Cs2KCrBrCl5 (I4mm) by LAK (remark: another spin order may be lower) → total spin moment 3.0 μB per formula unit
Hf2Ru3N5 (#139) by PBE (remark: another spin order may be lower) → total spin moment 1.77 μB per formula unit
NbAl2C3 (#160) by r2SCAN+rVV10 → total spin moment 0.00 μB per formula unit
Ba2VSb2 (Ibam) by r2SCAN+rVV10 → total spin moment 3.0 μB per formula unit
La2FeTe (#166) by PBEsol (remark: another spin order may be lower) → total spin moment 0.88 μB per formula unit
Co2RuSn2 (#51) by r2SCAN → total spin moment 3.19 μB per formula unit
Cs3SrBr5 (#15) by r2SCAN+rVV10 → total spin moment 0.00 μB per formula unit
Rb2AgF4 (I4/mmm) by r2SCAN → total spin moment 1.00 μB per formula unit
Ca3TiOS4 (#8) by r2SCAN → total spin moment 0.00 μB per formula unit
TbIrSi3 (#107) by HSE12 (remark: other calculations of this phase find no net moment) → total spin moment 6.01 μB per formula unit
Fe9Ni3C5 (#189) by PBE (remark: another spin order may be lower) → total spin moment 14.93 μB per formula unit
CaSn2O5 (#63) by r2SCAN → total spin moment 0.00 μB per formula unit